Simulation summary

BaLuO2Cl (space group P4mm, no. 99); PET-MAD-S 1.6+D3(BJ) (machine-learned potential); unit cell volume (Z = 1) 109.9 Å³
Ba2ZrTiSe6 (space group Pmm2, no. 25); DFT-PBE; unit cell volume 279.6 Å³; number of formula units Z 1